| crystal | space group | theory | RI at 589 nm (polarization ⊥ c) | refractive index along the c axis at 589 nm |
|---|---|---|---|---|
| AcErNpO6 | P-31c, No. 163 | r2SCAN shifted to the HSE06 gap | 2.05 | 1.93 |